First-principles data

- Zr2Ga (I4/mcm, tetragonal): r²SCAN isochoric heat capacity (50 K) 22.2 J/(mol K), isochoric heat capacity (100 K) 51.3 J/(mol K), isochoric heat capacity (200 K) 67.5 J/(mol K), isochoric heat capacity (298 K) 71.4 J/(mol K), isochoric heat capacity (600 K) 74.1 J/(mol K), isochoric heat capacity (1000 K) 74.4 J/(mol K)